La2PbBi (No. 59), (001) facet | RPBE | ΔE_ads of undissociated N2 at the RPBE level: -0.47 eV